Simulation summary

monoclinic HfO₂ [P2₁/c], scandium substitutional on hafnium adjacent to a strontium substitutional on hafnium (Sc_{Hf}–Sr_{Hf}) / PBE0 (remark: the host may rearrange around Sc_Hf–Sr_Hf(0); the host may rearrange around Sr_Hf(+1)) / pairing energy ((Sc_{Hf}–Sr_{Hf})⁰ formed from Sc_{Hf}¹⁻ + Sr_{Hf}¹⁺, positive = bound) 0.96 eV
β-Ga₂O₃, carbon substitutional on oxygen adjacent to an iron substitutional on gallium (C_{O}–Fe_{Ga}) / DFT-HSE06 (remark: the host may rearrange around C_O–Fe_Ga(+5); C_O–Fe_Ga(+5) may not be converged) / pairing energy ((C_{O}–Fe_{Ga})⁵⁺ formed from C_{O}⁴⁺ + Fe_{Ga}¹⁺, positive = bound) 1.26 eV
monoclinic ZrO₂, chlorine substitutional on oxygen adjacent to a magnesium substitutional on zirconium (Cl_{O}–Mg_{Zr}) / DFT-r2SCAN (remark: the host may rearrange around Cl_O(+3)) / pairing energy ((Cl_{O}–Mg_{Zr})³⁺ formed from Cl_{O}³⁺ + Mg_{Zr}⁰, positive = bound) 1.53 eV
rhombohedral perovskite LaAlO₃, magnesium substitutional on aluminum adjacent to an oxygen-site vacancy (Mg_{Al}–V_{O}) / DFT-r2SCAN (remark: a level of Mg_Al–v_O may be missing) / pairing energy ((Mg_{Al}–V_{O})¹⁺ formed from Mg_{Al}¹⁻ + V_{O}²⁺, positive = bound) 0.44 eV / pairing energy ((Mg_{Al}–V_{O})⁰ formed from Mg_{Al}¹⁻ + V_{O}¹⁺, positive = bound) 0.33 eV / pairing energy ((Mg_{Al}–V_{O})¹⁻ formed from Mg_{Al}¹⁻ + V_{O}⁰, positive = bound) 0.12 eV
wurtzite ZnO, copper substitutional on zinc adjacent to a nitrogen substitutional on oxygen (Cu_{Zn}–N_{O}) / PBE0 (remark: the host may rearrange around N_O(+3)) / pairing energy ((Cu_{Zn}–N_{O})³⁺ formed from Cu_{Zn}⁰ + N_{O}³⁺, positive = bound) 1.03 eV
bixbyite In2O3 [Ia-3], C on O's site next to Mo on In's site / PBE0 (remark: C_O–Mo_In(+6) has rearranged away from the named sites; C_O–Mo_In(+6) may not be converged; the host may rearrange around C_O–Mo_In(+6); the host may rearrange around C_O(+4); a level of C_O–Mo_In may be missing) / pairing energy ((C_{O}–Mo_{In})⁶⁺ formed from C_{O}⁴⁺ + Mo_{In}²⁺, positive = bound) -2.59 eV
beta-Si₃N₄ [P6₃/m], oxygen substitutional on nitrogen adjacent to silicon on the nitrogen site (O_{N}–Si_{N}) / DFT-HSE06 (remark: the host may rearrange around O_N(0)) / pairing energy (neutral pair from neutral constituents, positive = bound) 2.09 eV
diamond cubic Si [Fd-3m], C on Si's site next to interstitial F / DFT-HSE06 / pairing energy (Fermi energy at the valence band edge, positive = bound) 0.42 eV / pairing energy (Fermi energy at mid-gap, positive = bound) 0.42 eV / pairing energy (Fermi energy at the conduction band edge, positive = bound) 0.31 eV / pairing energy (neutral pair from neutral constituents, positive = bound) 0.55 eV
HfSiO₄ [I4₁/amd], lanthanum substitutional on hafnium adjacent to silicon on the hafnium site (La_{Hf}–Si_{Hf}) / DFT-HSE06 (remark: the host may rearrange around La_Hf–Si_Hf(+1)) / pairing energy ((La_{Hf}–Si_{Hf})¹⁺ formed from La_{Hf}⁰ + Si_{Hf}¹⁺, positive = bound) 1.05 eV
hexagonal GaN, lithium substitutional on gallium adjacent to a hydrogen interstitial defect (Li_{Ga}–Hᵢ) / DFT-HSE06 / pairing energy ((Li_{Ga}–Hᵢ)¹⁺ formed from Li_{Ga}⁰ + Hᵢ¹⁺, positive = bound) 1.49 eV / pairing energy ((Li_{Ga}–Hᵢ)⁰ formed from Li_{Ga}¹⁻ + Hᵢ¹⁺, positive = bound) 2.01 eV / pairing energy ((Li_{Ga}–Hᵢ)¹⁻ formed from Li_{Ga}²⁻ + Hᵢ¹⁺, positive = bound) 2.63 eV
zinc blende SiGe, phosphorus substitutional on germanium adjacent to an antimony substitutional on silicon (P_{Ge}–Sb_{Si}), alloy in an ordered configuration / DFT-HSE06 (remark: P_Ge–Sb_Si(+2) can rearrange into a lower defect) / pairing energy (Fermi energy at the valence band edge, positive = bound) -0.53 eV / pairing energy (Fermi energy at mid-gap, positive = bound) -0.53 eV
4H-SiC, boron substitutional on carbon adjacent to a sulfur substitutional on carbon (B_{C}–S_{C}) / DFT-r2SCAN / pairing energy ((B_{C}–S_{C})¹⁺ formed from B_{C}¹⁻ + S_{C}²⁺, positive = bound) 1.00 eV / pairing energy ((B_{C}–S_{C})⁰ formed from B_{C}¹⁻ + S_{C}¹⁺, positive = bound) 0.63 eV / pairing energy ((B_{C}–S_{C})¹⁻ formed from B_{C}¹⁻ + S_{C}⁰, positive = bound) 0.34 eV
ZB GaAs, selenium substitutional on arsenic adjacent to a hydrogen interstitial defect (Se_{As}–Hᵢ) / DFT-HSE06 / pairing energy (Fermi energy at the valence band edge, positive = bound) -0.38 eV / pairing energy (Fermi energy at mid-gap, positive = bound) 0.32 eV / pairing energy (Fermi energy at the conduction band edge, positive = bound) 0.79 eV / pairing energy (neutral pair from neutral constituents, positive = bound) 1.67 eV
wurtzite BeO [P63mc], B on Be's site next to F on O's site / DFT-HSE06 (remark: B_Be–F_O can rearrange into a lower defect) / pairing energy (Fermi energy at the valence band edge, positive = bound) -0.98 eV / pairing energy (Fermi energy at mid-gap, positive = bound) -0.98 eV / pairing energy (neutral pair from neutral constituents, positive = bound) 3.26 eV
HfZrO₄ [Pc], aluminum substitutional on hafnium adjacent to a silicon substitutional on hafnium (Al_{Hf}–Si_{Hf}), alloy in an ordered configuration / PBE0 / pairing energy ((Al_{Hf}–Si_{Hf})⁰ formed from Al_{Hf}⁰ + Si_{Hf}⁰, positive = bound) 0.76 eV / pairing energy ((Al_{Hf}–Si_{Hf})¹⁻ formed from Al_{Hf}¹⁻ + Si_{Hf}⁰, positive = bound) 0.81 eV
low quartz (SiO₂), sulfur substitutional on oxygen adjacent to a zirconium substitutional on silicon (S_{O}–Zr_{Si}) / DFT-HSE06 (remark: S_O–Zr_Si(+3) may not be converged; S_O(+2) may not be converged; the host may rearrange around S_O(+2)) / pairing energy (Fermi energy at the valence band edge, positive = bound) 2.70 eV
molybdenite (MoS₂) [P6₃/mmc], selenium substitutional on sulfur adjacent to a molybdenum-site vacancy (Se_{S}–V_{Mo}) / DFT-HSE06 (remark: Se_S–v_Mo(-3) may not be converged; v_Mo(-3) may not be converged) / pairing energy ((Se_{S}–V_{Mo})³⁻ formed from Se_{S}⁰ + V_{Mo}³⁻, positive = bound) 0.15 eV
rutile TiO₂ [P4₂/mnm], oxygen-site vacancy adjacent to a titanium-site vacancy (V_{O}–V_{Ti}) / DFT-r2SCAN (remark: sensitive to the host's soft mode; the host may rearrange around v_O–v_Ti(+1); the host may rearrange around v_Ti(-1)) / pairing energy ((V_{O}–V_{Ti})¹⁺ formed from V_{O}²⁺ + V_{Ti}¹⁻, positive = bound) 1.35 eV
InGaZnO₄ [P2/m], aluminum substitutional on gallium adjacent to a zinc-site vacancy (Al_{Ga}–V_{Zn}), alloy in an ordered configuration / DFT-HSE06 (remark: Al_Ga–v_Zn can rearrange into a lower defect) / pairing energy ((Al_{Ga}–V_{Zn})²⁻ formed from Al_{Ga}⁰ + V_{Zn}²⁻, positive = bound) 0.06 eV
zinc blende GaP [F-43m], cadmium substitutional on gallium adjacent to a cadmium substitutional on gallium (Cd_{Ga}–Cd_{Ga}) / DFT-r2SCAN / pairing energy ((Cd_{Ga}–Cd_{Ga})²⁻ formed from Cd_{Ga}¹⁻ + Cd_{Ga}¹⁻, positive = bound) -0.37 eV
wurtzite AlN, oxygen substitutional on nitrogen adjacent to an yttrium substitutional on aluminum (O_{N}–Y_{Al}) / DFT-HSE06 / pairing energy ((O_{N}–Y_{Al})¹⁺ formed from O_{N}¹⁺ + Y_{Al}⁰, positive = bound) 0.56 eV / pairing energy ((O_{N}–Y_{Al})¹⁻ formed from O_{N}¹⁻ + Y_{Al}⁰, positive = bound) 0.83 eV
hexagonal La₂O₃ [P-3m1], lanthanum-site vacancy adjacent to an oxygen-site vacancy (V_{La}–V_{O}) / DFT-r2SCAN / pairing energy ((V_{La}–V_{O})¹⁻ formed from V_{La}³⁻ + V_{O}²⁺, positive = bound) 1.43 eV / pairing energy ((V_{La}–V_{O})²⁻ formed from V_{La}³⁻ + V_{O}¹⁺, positive = bound) 0.80 eV / pairing energy ((V_{La}–V_{O})³⁻ formed from V_{La}³⁻ + V_{O}⁰, positive = bound) -0.03 eV
zinc-blende InP [F-43m], C on P's site next to P on In's site / DFT-HSE06 / pairing energy (Fermi energy at the valence band edge, positive = bound) 0.92 eV / pairing energy (Fermi energy at mid-gap, positive = bound) 0.92 eV / pairing energy (Fermi energy at the conduction band edge, positive = bound) 0.39 eV / pairing energy (neutral pair from neutral constituents, positive = bound) 1.71 eV
h-BN, aluminum substitutional on boron adjacent to a boron-site vacancy (Al_{B}–V_{B}) / DFT-HSE06 (remark: Al_B–v_B(-2) has rearranged away from the named sites; v_B can rearrange into a lower defect) / pairing energy ((Al_{B}–V_{B})²⁻ formed from Al_{B}⁰ + V_{B}²⁻, positive = bound) 2.19 eV
alpha-Al₂O₃ [R-3c], yttrium substitutional on aluminum adjacent to an aluminum-site vacancy (Y_{Al}–V_{Al}) / DFT-HSE06 (remark: Y_Al–v_Al(+1) can rearrange into a lower defect; the host may rearrange around Y_Al–v_Al(+1); Y_Al–v_Al can rearrange into a lower defect; the host may rearrange around v_Al(+1); v_Al can rearrange into a lower defect) / pairing energy ((Y_{Al}–V_{Al})¹⁺ formed from Y_{Al}⁰ + V_{Al}¹⁺, positive = bound) 0.85 eV
sinoite (Si₂N₂O), fluorine substitutional on oxygen adjacent to a nitrogen-site vacancy (F_{O}–V_{N}) / DFT-HSE06 (remark: F_O–v_N can rearrange into a lower defect; v_N can rearrange into a lower defect) / pairing energy ((F_{O}–V_{N})²⁺ formed from F_{O}¹⁺ + V_{N}¹⁺, positive = bound) -0.49 eV / pairing energy ((F_{O}–V_{N})²⁻ formed from F_{O}¹⁻ + V_{N}¹⁻, positive = bound) 0.04 eV
C [Fd-3m], substitutional boron dopant adjacent to a substitutional beryllium dopant (B_{C}–Be_{C}) / DFT-r2SCAN / pairing energy ((B_{C}–Be_{C})⁰ formed from B_{C}¹⁻ + Be_{C}¹⁺, positive = bound) 1.65 eV / pairing energy ((B_{C}–Be_{C})¹⁻ formed from B_{C}¹⁻ + Be_{C}⁰, positive = bound) 1.10 eV / pairing energy ((B_{C}–Be_{C})²⁻ formed from B_{C}¹⁻ + Be_{C}¹⁻, positive = bound) -1.04 eV